According to r²SCAN, cubic Hf₃(BO₃)₄ (I-43d, no. 220) has a unit cell volume (Z = 4) of 875.5 Å³.
According to r²SCAN, orthorhombic Ru₂PtAl₃ (Cmmm, no. 65) has a unit cell volume (Z = 2) of 161.6 Å³.